First-principles data

Q: What does r²SCAN give for Mn3Al5 (Cmmm) (+1.5% biaxial strain in the (001) plane)?
A: The computed VBM–CBM gap is 0.00 eV.

Q: What does r²SCAN give for Na2Sc2NpS6 (C2/m)?
A: The computed VBM–CBM gap is 1.44 eV.